Calculated properties

At the r2SCAN with HSE06 band edges level, the C_N defect in beta-strontium imide shows a zero phonon line (hole capture at charge -1) of 1.72 eV, a relaxation energy (hole capture at charge -1) of 0.69 eV, a mean phonon energy (hole capture at charge -1) of 47 meV, a lower bound on the Huang Rhys factor (hole capture at charge -1) of 14.9, a classical barrier to nonradiative capture (hole capture at charge -1) of 0.38 eV and an emission peak if radiative (hole capture at charge -1) of 1.03 eV.
According to r2SCAN with HSE06 band edges, the v_O defect in zircon-type scandium orthoarsenate (I4₁/amd) (remark: further charges may be stable) has a zero phonon line (electron capture at charge +2) of 3.52 eV and a classical barrier to nonradiative capture (electron capture at charge +2) of 0.04 eV.
At the r2SCAN with HSE06 band edges level, F on S's site in AgZn3GaS5 (P1) (site 1a at 0.1 0.13 0.4) shows a zero phonon line (hole capture at charge -1) of 1.68 eV, a relaxation energy (hole capture at charge -1) of 0.63 eV, a mean phonon energy (hole capture at charge -1) of 22 meV, a lower bound on the Huang Rhys factor (hole capture at charge -1) of 28.9, a classical barrier to nonradiative capture (hole capture at charge -1) of 0.44 eV and an emission peak if radiative (hole capture at charge -1) of 1.05 eV.
According to r2SCAN with HSE06 band edges, the Cu_Y defect in Y₃CuGeSe₇ (P6₃) has a zero phonon line (electron capture at charge -1) of 0.96 eV, a relaxation energy (electron capture at charge -1) of 0.23 eV, an emission peak if radiative (electron capture at charge -1) of 0.73 eV and an emission width at 300 K (electron capture at charge -1) of 0.26 eV.